Simulation summary

Rh$_{3}$Pt$_{2}$ (space group R$\bar{3}$m)
functional: SevenNet-l3i5 (machine-learned potential)
elastic constant C44: 48.10 GPa
Poisson's ratio (Hill average): 0.378
longitudinal speed of sound in a polycrystal: 4.619 km/s
transverse speed of sound in a polycrystal: 2.048 km/s
elastic Debye temperature: 280.0 K

K$_{2}$AgH$_{3}$ (space group Cmce)
functional: r²SCAN
electron density of states mass: 1.8 m_e
effective density of conduction states at 300 K: 5.9e+19 per cm³
distance to the next conduction band: 0.00 eV
hole mass: 2.0 m_e
hole density of states mass: 6.1 m_e
effective density of valence states at 300 K: 3.8e+20 per cm³

Nb2NiRh (space group P4/mmm)
functional: r²SCAN
electrons per atom (filled shells, Nb 4d): 4.3
band centre from the Fermi level (filled shells, Nb 4d): -2.45 eV
electrons per atom (filled shells, Ni 3d): 8.7
band centre from the Fermi level (filled shells, Ni 3d): -2.00 eV
electrons per atom (filled shells, Rh 4d): 8.2
band centre from the Fermi level (filled shells, Rh 4d): -3.19 eV

LiMnO(PO$_{4}$) (space group P$\bar{1}$)
functional: HSE06
calculated band gap: 2.8 eV

AgZn$_{2}$GaO$_{4}$ (space group I$\bar{4}$2m), (100) surface, 7.2-Å-thick slab
functional: HISS
calculated band gap: 2.8 eV

K2Se2 (space group P-62m), holes
functional: HSE06 + SOC
Seebeck coefficient at 900 K (doping 1e+18 per cm³): 726 μV/K
Seebeck coefficient at 900 K (doping 1e+19 per cm³): 530 μV/K
Seebeck coefficient at 900 K (doping 1e+20 per cm³): 335 μV/K
Seebeck coefficient at 900 K (doping 1e+21 per cm³): 164 μV/K

Cu$_{3}$AlNi$_{2}$ (space group P3m1)
functional: HISS
density of states within about 0.2 eV of the Fermi level: 0.266 states/eV per atom
spin polarisation near the Fermi level: -6.08 %
largest spin moment on one atom: 1.273 μB

Zr$_{3}$PtCu$_{2}$Al$_{3}$ (space group P$\bar{6}$2m)
functional: PBEsol + SOC
resistivity at 300 K (a): 69 μΩ cm
resistivity at 300 K (c): 45 μΩ cm

Ba$_{2}$TiOF$_{6}$ (space group Cc), p-type conduction
functional: HSE06 + SOC
highest power factor over relaxation time (300 K): 13 ×10¹⁰ W/(m K² s)
highest power factor over relaxation time (600 K): 12 ×10¹⁰ W/(m K² s)
highest power factor over relaxation time (900 K): 11 ×10¹⁰ W/(m K² s)

Zr$_{2}$TiN (space group Immm)
functional: r²SCAN
lattice constant a: 3.326 Å
lattice constant b: 4.082 Å
lattice constant c: 9.971 Å
density: 5.994 g/cm³
mean distance to the nearest neighbour: 2.148 Å

Ba$_{2}$SeF$_{2}$ (space group Fddd)
functional: r2SCAN+rVV10
calculated band gap: 3.0 eV

KNaThF$_{6}$ (space group P$\bar{3}$)
functional: r²SCAN
rms displacement at 298 K (K, c): 0.111 Å
rms displacement at 298 K (K, perpendicular to c): 0.129 Å
rms displacement at 298 K (Na, c): 0.178 Å
rms displacement at 298 K (Na, perpendicular to c): 0.118 Å
rms displacement at 298 K (Th, c): 0.082 Å
rms displacement at 298 K (Th, perpendicular to c): 0.083 Å

ordered Hg$_{0.75}$Cd$_{0.25}$S (space group I$\bar{4}$2m), (101) surface, terminated by half a layer of Hg over S, Hg, S and Cd
functional: r2SCAN+rVV10
surface energy: 0.5 J/m2

amorphous ZrO2, interstitial Au, mean over sites
functional: HSE06
remark: this method missed its lab check; a learned potential made the glass
vertical level above valence band (charge +1 to +2): 0.08 eV
vertical level below conduction band (charge +1 to +2): 5.17 eV
vertical level above valence band (charge 0 to +1): 2.29 eV
vertical level below conduction band (charge 0 to +1): 2.92 eV
vertical level above valence band (charge 0 to -1): 4.22 eV
vertical level below conduction band (charge 0 to -1): 0.98 eV

ordered zinc-blende In$_{0.5}$Ga$_{0.5}$As, sodium interstitial migration, q = +1
functional: r²SCAN
migration barrier (within the (0 0 1) plane): 0.81 eV

HgZn2S3 (space group Fdd2), interstitial H
functional: r2SCAN with HSE06 band edges
remark: further charges may be stable
transition level above valence band (+1/-1): 2.06 eV
transition level below conduction band (+1/-1): 0.04 eV

CrPd$_{5}$Au$_{2}$ (space group I4/mmm)
functional: r²SCAN
shear modulus: 51.9 GPa
Young's modulus: 141 GPa
Poisson ratio: 0.36
density: 13.1 g/cm³
hydrostatic bulk modulus: 170 GPa
universal anisotropy index: 1.1

C$_{18}$H$_{14}$N$_{2}$O$_{4}$Zn (space group C2/c)
functional: r2SCAN+rVV10 shifted to the HSE06 gap
refractive index at long wavelengths: 1.71
electronic permittivity: 2.92
refractive index at 589 nm: 1.75
birefringence at long wavelengths: 0.239
birefringence at 589 nm: 0.264
Abbe number: 27

C (space group Fd-3m), Bi on C's site
functional: r2SCAN with HSE06 band edges
zero phonon line (hole capture at charge 0): 4.39 eV
relaxation energy (hole capture at charge 0): 0.21 eV
mean phonon energy (hole capture at charge 0): 135 meV
emission peak if radiative (hole capture at charge 0): 4.18 eV

Pd3TlH (space group Pm-3m)
functional: HSE06 + SOC
undoped carriers of each sign (300 K): 8.9e+20 per cm³
undoped carriers of each sign (600 K): 9e+20 per cm³
undoped carriers of each sign (900 K): 9.3e+20 per cm³

Ir3InB2 (space group Pmma)
functional: r²SCAN
calculated band gap: 0.0 eV

chalcopyrite MgSiP$_{2}$ (space group I$\bar{4}$2d), free carriers (electrons)
functional: HSE06 + SOC
highest power factor over relaxation time (300 K): 5.6 ×10¹⁰ W/(m K² s)
highest power factor over relaxation time (600 K): 20 ×10¹⁰ W/(m K² s)
highest power factor over relaxation time (900 K): 38 ×10¹⁰ W/(m K² s)

BaEuAl$_{4}$O$_{8}$ (space group Imm2)
functional: HSE06
calculated band gap: 2.3 eV

C$_{24}$H$_{10}$Cl$_{4}$N$_{2}$ (space group C2/c)
functional: r2SCAN+rVV10
formation energy: 0.0 eV/atom